Sr$_3$OS$_2$ in C2/c, No. 15 was studied in DFT-r2SCAN, where its incompressibility equals 53 GPa.

Within DFT-PBEsol, lithium magnesium cadmium arsenide (Li$_2$MgCdAs$_2$) in P$\bar{4}$m2, No. 115 is found to have an incompressibility of 51 GPa.

Within DFT-PBEsol, the Cu-Cd compound Cu$_7$Cd in Fm$\bar{3}$m, No. 225 (on the lattice of Cu7In) is found to have an incompressibility of 139 GPa.

Within DFT-PBEsol, YScCSe in P6$_3$mc, No. 186 is found to have an incompressibility of 113 GPa.

Within DFT-r2SCAN, Zn$_6$GeSi$_2$Se$_{12}$ in I$\bar{4}$2m, No. 121 is found to have an incompressibility of 42 GPa.

Within DFT-r2SCAN, the Ca-Y-Pt compound CaY$_2$Pt$_3$ in P4/mmm, No. 123 is found to have an incompressibility of 95 GPa.

Sc5Mg4Al in P4/mmm was studied in DFT-r2SCAN, where its incompressibility equals 56 GPa.

Within DFT-r2SCAN, the La-Mg-Pt-Zn compound LaMgPt$_2$Zn$_2$ in P$\bar{3}$m1, No. 164 is found to have an incompressibility of 103 GPa.

lutetium zinc silicide (Lu$_2$ZnSi$_2$) in Immm, No. 71 was studied in DFT-r2SCAN, where its incompressibility equals 95 GPa.

barium zirconium molybdenum oxide (Ba$_{24}$Zr$_5$MoO$_{36}$) in P$\bar{3}$, No. 147 was studied in DFT-r2SCAN, where its incompressibility equals 84 GPa.

Within r²SCAN+rVV10, C$_{10}$H$_8$CdN$_2$O$_2$S$_2$ in P2$_1$/c, No. 14 is found to have an incompressibility of 20 GPa.

Zr3TiZn4 in P4/mmm was studied in DFT-r2SCAN, where its incompressibility equals 113 GPa.